Calculated properties

formula  space group  case  method  volume [Å³ per atom]
lutetium zinc cadmium silicide (Lu6Zn4CdSi)  Cmmm, #65  -  DFT-PBEsol  20.5
Ni3TiTe5  Pm  -  r2SCAN+rVV10  22.4
lead tin sulfide (Pb3SnS4)  R-3m, #166  at 8 GPa  hybrid DFT (HSE06)  23.3
PbSi4C  P3m1  -  r2SCAN+rVV10  18.5
francium strontium fluoride (FrSrF3)  Pm-3m, #221  -  PET-MAD-S 1.6 (machine-learned potential)  22.3
ZnSn0.875Ge0.125P2  I-42d, #122  random solid solution  DFT (r2SCAN)  22.3
CuInSTe  I212121, #24  -  N12  25.1
Na4CaBi2 intermetallic  I-42d, #122  -  HSE06+D3  28.1
Ba2Ir2Ge2B  C2/m, #12  -  DFT (r2SCAN)  23.5
cerium protactinium sulfide (Ce4PaS10)  I4/m, #87  -  DFT (r2SCAN)  23.5
Ta3Ir2PdGaAlIn  Pm  -1.5% uniaxial strain along [001]  PET-OMat-S (machine-learned potential)  16.4
Mg3Zn2Sn intermetallic  P4/mmm, #123  -  PET-MAD-S 1.6 (machine-learned potential)  19.4